compound, space group, case, theory, remark, result
Ti₃TaC₃, Cmcm, -, HSEsol+SOC, -, density of states within about 0.4 eV of the Fermi energy 0.287 states/eV per atom
ordered Ga₂.₅Al₀.₅NAs₂, Cm, "substitutional bismuth impurity at the arsenic site (site 4 of 4), 1 in 12", r2SCAN+D3(BJ)-ATM, -, density of states within about 0.4 eV of the Fermi energy 0.034 states/eV per atom
BaMg₄Ge₃, P4/mmm, "neutral barium self-interstitial, 32-atom cell", DFT (PBEsol), -, density of states within about 0.4 eV of the Fermi energy 0.217 states/eV per atom
BaPtN, P4₂/mmc, "neutral nitrogen vacancy, 24-atom cell", AM05, -, density of states within about 0.4 eV of the Fermi energy 0.397 states/eV per atom
Ta2Nb4As3P3, Cm, -, WC, -, density of states within about 0.4 eV of the Fermi energy 0.264 states/eV per atom
Ag₆ZnSn₂, Immm, "neutral antisite zinc on the silver sublattice (11-fold site), 27-atom cell", r2SCAN+rVV10, -, density of states within about 0.4 eV of the Fermi energy 0.293 states/eV per atom
NbVAl, Imma, -, optB86b-vdW, -, density of states within about 0.4 eV of the Fermi energy 0.911 states/eV per atom
HfTaSSe₃, P3m1, "neutral sulfur self-interstitial, 24-atom cell", HSE06+D3(BJ), "doubtful: the average over energy may be far from the value at the Fermi level itself, and can even change the other way", density of states within about 0.4 eV of the Fermi energy 0.097 states/eV per atom
V₄Ru₄Ir₅, I4/m, -, r2SCAN+SOC, -, density of states within about 0.4 eV of the Fermi energy 0.851 states/eV per atom
PuO₂, Fm3̄m, "neutral oxygen self-interstitial, 24-atom cell", LDA+U, doubtful, density of states within about 0.4 eV of the Fermi energy 0.470 states/eV per atom; spin polarization P close to the Fermi level 95.26 %
Y₄AsSe₃, Pm3̄m, "substitutional lanthanum impurity at the yttrium site (next to 2 As and 4 Se), 1 in 16", AM05+U+SOC, -, density of states within about 0.4 eV of the Fermi energy 0.443 states/eV per atom
HfZrCN, P3m1, "substitutional chlorine impurity at the nitrogen site (site 1 of 3), 1 in 9", r2SCAN+D3(BJ)-ATM, -, density of states within about 0.4 eV of the Fermi energy 0.246 states/eV per atom
Ca2AgCu3Sn4, P-4m2, "neutral Cu-on-Sn antisite (site 1 of 3), 30-atom cell", HISS, -, density of states within about 0.4 eV of the Fermi energy 0.333 states/eV per atom
UAu₂Sn, R3̄m, -, DFT (PBEsol), -, density of states within about 0.4 eV of the Fermi energy 1.726 states/eV per atom; maximum local spin moment 2.028 Bohr magnetons
Nb2MoRu, P4/mmm, -, r2SCAN+SOC, -, density of states within about 0.4 eV of the Fermi energy 0.485 states/eV per atom
CoPtNi₄Si₆, Pmm2, -, HLE17, -, density of states within about 0.4 eV of the Fermi energy 0.263 states/eV per atom